Computed values

Task: estimate the r²SCAN result for PrIr2Si (praseodymium iridium silicide) [I4_1/amd, tetragonal] (remark: 4f moments left out).
Answer: net magnetic moment μ 0.0 μB per atom

Task: estimate the r²SCAN result for Ti3CuAl3Ge2 (titanium copper aluminum germanide) [P-62m, hexagonal].
Answer: product of resistivity and electron mean free path along the least favourable axis 72.2 ×10⁻¹⁶ Ω m²